r2SCAN + SOC run on CsPbBr3 (P4/mbm) finished: intrinsic S at T = 600 K (DOS scattering model) = 4 μV K⁻¹, intrinsic S at T = 900 K (DOS scattering model) = -7 μV K⁻¹
r²SCAN run on SrMg11Pt (C2/m) finished: elastic tensor component C44 = 38.6 GPa, elastic tensor component C55 = 23.0 GPa, elastic tensor component C66 = 11.9 GPa, elastic tensor component C15 = 4.0 GPa, elastic tensor component C25 = -6.3 GPa, elastic tensor component C35 = -2.5 GPa
r2SCAN+rVV10 run on Sr2P2Se6 (P21/c), at 300 K finished: a-axis lattice thermal conductivity = 1.3 W m⁻¹ K⁻¹, b-direction phonon thermal conductivity k_ph = 1.2 W m⁻¹ K⁻¹, lattice thermal conductivity along the c axis = 1.6 W m⁻¹ K⁻¹
r2SCAN+rVV10 with HSE06 band edges run on Sr2B2O5 (001)/tetragonal ZrO2 (001) junction, coincidence cell 2 finished: valence band offset E_v(Sr2B2O5) − E_v(ZrO2) = 0.170 eV, conduction band offset E_c(Sr2B2O5) − E_c(ZrO2) = 0.645 eV
r²SCAN run on marcasite-type ruthenium diarsenide finished: average QTAIM atomic volume of Ru = 15.6 Å^3, average QTAIM atomic volume of As = 17.5 Å^3
r2SCAN+rVV10 with HSE06 band edges run on CoO (100)/c-BN (110) junction finished: valence band offset E_v(CoO) − E_v(BN) = 1.78 eV, conduction band offset E_c(CoO) − E_c(BN) = -0.40 eV
r2SCAN shifted to the HSE06 gap run on BaAg2GeS4 (I222) finished: theoretical absorption edge offset above E_g = 1.37 eV, direct absorption edge (α = 10 μm⁻¹) = 3.58 eV, direct-transition absorption coefficient α(589 nm) = 0.13 per μm, ideal solar cell efficiency η (thickness L = 0.5 μm, direct absorption) = 5.9 %
r2SCAN+rVV10 run on Bi2Te3 (Fmm2) finished: formation energy relative to the convex hull = 16 meV atom⁻¹, energy of cohesion = 2.77 eV per atom, mass density = 7.41 g/cc, E_form (SOC) = -0.173 eV per atom; vs observed: Bi2Te3 (R-3m): cohesive energy = 2.34 eV per atom (heats of formation), density = 7.5 g/cm³ (solid at its melting point), formation enthalpy = -77.4 kJ/mol (298 K)
r²SCAN run on perovskite calcium metaplumbate finished: volume = 13.7 Å³/atom
r²SCAN run on V3Ge (P4/mmm) finished: shortest V–Ge distance = 2.61 angstrom, V–V nearest-neighbor distance = 2.61 angstrom
r²SCAN run on Sc2ZrB6 (P6/mmm) finished: heat of formation = -0.96 eV per atom
HSE06 run on C14H26N2O10 (P1) finished: theoretical energy gap = 6.49 eV